{"formula": "Ti2CuIn", "sg": "P4/mmm", "xc": "PBEsol", "cell volume V (4 atoms) [Å³]": 64.13, "volume per atom [Å³]": 16.03}
{"formula": "CaScAu2Ge2", "sg": "P-3m1", "xc": "PBEsol", "unit-cell volume [Å³]": 119.2, "number of atoms in the cell": 6, "volume per atom [Å³]": 19.86}
{"formula": "tetragonal Fe₂MnPd₃", "sg": "P4/mmm, no. 123", "xc": "PET-OMat-S (machine-learned potential)", "unit cell volume [Å³]": 85.24, "number of atoms in the cell": 6}
{"formula": "ScGaAlInO6", "sg": "R3", "xc": "SevenNet-l3i5 (machine-learned potential)", "unit cell volume (hexagonal axes) [Å³]": 323.2, "number of atoms in the cell": 30, "volume per atom [Å³]": 10.77}
{"formula": "BaLa3Ac2Sb2Te4", "sg": "P4/mmm", "xc": "r2SCAN+rVV10", "unit-cell volume [Å³]": 440.3, "number of atoms in the cell": 12, "volume per atom [Å³]": 36.69}
{"formula": "trigonal Ga₂Y₃Zn", "sg": "P3̄m1, no. 164", "xc": "PET-MAD-S 1.6 (machine-learned potential)", "conventional cell volume (Z = 2) [Å³]": 272.1, "volume per atom [Å³]": 22.67}
{"formula": "MoTi2Al", "sg": "Fm-3m", "xc": "PBEsol", "unit cell volume [Å³]": 248.6, "number of atoms in the cell": 16}
{"formula": "tetragonal Al₂Fe₂Ir₂TaTi", "sg": "P4̄m2, no. 115", "xc": "r2SCAN", "unit cell volume (8 atoms) [Å³]": 110.2}